First-principles data

Task: estimate the CHGNet 0.3.0 (machine-learned potential) result for Ba<sub>2</sub>RuZnO<sub>6</sub> (Fm-3m) (remark: not the ground state).
Answer: unit-cell volume (40 atoms) 546.3 Å³ and volume per atom 13.66 Å³

Task: estimate the SevenNet-0 (machine-learned potential) result for CeNi<sub>2</sub>GaP (Fmm2).
Answer: unit-cell volume 311.2 Å³ and number of formula units Z 4

Task: estimate the r2SCAN+rVV10 result for La<sub>6</sub>ScTe<sub>8</sub> (R-3).
Answer: unit-cell volume (hexagonal axes) 1490 Å³ and number of formula units Z 3

Q: What does HSE give for Ag<sub>3</sub>Pt (I4/mmm)?
A: The unit-cell volume (8 atoms) is 135.0 Å³.

Task: estimate the GGA-PBEsol result for MgZnSi<sub>2</sub>Sb<sub>2</sub>P<sub>2</sub> (C2).
Answer: unit-cell volume 378.0 Å³ and number of atoms in the cell 16

Q: What does GGA-PBE give for AlAg (P4/mmm)?
A: The unit-cell volume (Z = 3) is 102.4 Å³ and the volume per atom is 17.07 Å³.

Task: estimate the PBE+U result for BaCoV<sub>3</sub>O<sub>8</sub> (R-3m).
Answer: unit-cell volume (hexagonal axes) 591.6 Å³ and number of atoms in the cell 39

Task: estimate the PBE+D3(BJ) result for Fe<sub>2</sub>SSe (P4mm) (remark: doubtful).
Answer: unit-cell volume 66.26 Å³ and number of formula units Z 1

Q: What does MACE-MPA-0 (machine-learned potential) give for Pt<sub>2</sub>Ga<sub>3</sub> (P-3m1)?
A: The unit-cell volume is 83.65 Å³, the number of formula units Z is 1 and the volume per atom is 16.73 Å³.

Task: estimate the r²SCAN result for K<sub>2</sub>NaIrF<sub>6</sub> (Fm-3m).
Answer: unit-cell volume 588.4 Å³ and number of atoms in the cell 40

Q: What does HSE give for InBiSe<sub>4</sub> (P2/c)?
A: The unit-cell volume (Z = 2) is 369.6 Å³.

Q: What does N12 give for Sr<sub>4</sub>MnRe<sub>3</sub>Si<sub>4</sub> (I-42m) (remark: not the ground state)?
A: The unit-cell volume is 541.9 Å³ and the number of atoms in the cell is 24.

Task: estimate the GGA-PBEsol result for ZnTe (F-43m).
Answer: unit-cell volume (Z = 4) 222.3 Å³ and volume per atom 27.79 Å³

Task: estimate the MS0 result for CaGeP<sub>2</sub> (I-42d).
Answer: unit-cell volume (16 atoms) 375.0 Å³ and volume per atom 23.44 Å³

Q: What does r²SCAN give for CrB-type ThRh?
A: The unit-cell volume is 185.6 Å³ and the number of atoms in the cell is 8.

Q: What does GGA-PBEsol give for MnPd<sub>3</sub>Zn<sub>4</sub> (P4/mmm)?
A: The unit-cell volume is 108.4 Å³, the number of formula units Z is 1 and the volume per atom is 13.54 Å³.

Task: estimate the r2SCAN+rVV10 result for Mg<sub>3</sub>InBi (P-1).
Answer: unit-cell volume 240.5 Å³, number of atoms in the cell 10 and volume per atom 24.05 Å³

Q: What does r2SCAN+rVV10 give for Sc<sub>4</sub>AsTe<sub>3</sub> (Cmmm)?
A: The unit-cell volume is 384.2 Å³ and the number of formula units Z is 2.

Q: What does r2SCAN+rVV10 give for KLiNb<sub>2</sub>Se<sub>4</sub> (P-3m1)?
A: The unit-cell volume is 161.8 Å³ and the number of formula units Z is 1.

Task: estimate the r2SCAN+SOC result for B<sub>5</sub>Bi<sub>2</sub>As<sub>2</sub>Sb (R3m).
Answer: unit-cell volume (hexagonal axes) 517.5 Å³ and number of atoms in the cell 30

Task: estimate the r²SCAN result for Bi6SeO12 (R-3).
Answer: unit-cell volume (hexagonal axes) 862.4 Å³ and number of atoms in the cell 57

Q: What does r²SCAN give for Li4Mg2GeSi3Te4S8 (P1)?
A: The unit-cell volume (22 atoms) is 533.3 Å³.

Q: What does rev-vdW-DF2 give for Ge<sub>2</sub>SbS<sub>2</sub>I<sub>3</sub> (Cmcm)?
A: The unit-cell volume is 895.8 Å³ and the number of atoms in the cell is 32.

Task: estimate the r2SCANh result for TlPbGaCl<sub>6</sub> (P3).
Answer: unit-cell volume 240.9 Å³, number of atoms in the cell 9 and volume per atom 26.77 Å³

Task: estimate the HSE result for BaLaNS (Pca21).
Answer: unit-cell volume (Z = 4) 451.3 Å³

Q: What does PET-MAD-S 1.6 (machine-learned potential) give for AgCu<sub>2</sub>Al (Ama2)?
A: The unit-cell volume is 217.9 Å³, the number of atoms in the cell is 16 and the volume per atom is 13.62 Å³.

Q: What does r²SCAN give for GaAl<sub>2</sub> (Fddd)?
A: The unit-cell volume is 396.7 Å³ and the number of formula units Z is 8.

Q: What does PET-OMAD-S (machine-learned potential) give for Ta<sub>2</sub>PdSb<sub>3</sub> (P-4m2)?
A: The unit-cell volume (6 atoms) is 118.9 Å³.

Q: What does PBE+D3(BJ) give for TaReS<sub>3</sub>Se (P3m1)?
A: The unit-cell volume (6 atoms) is 109.5 Å³.

Task: estimate the HSE result for MgPH (Ama2).
Answer: unit-cell volume 211.0 Å³, number of atoms in the cell 12 and volume per atom 17.58 Å³

Q: What does r2SCAN+D4 give for gallium(III) iodide (I222)?
A: The unit-cell volume (Z = 8) is 1348 Å³.

Task: estimate the MS-PBEl result for Y2In3Al3 (Pmmm).
Answer: unit-cell volume (8 atoms) 175.6 Å³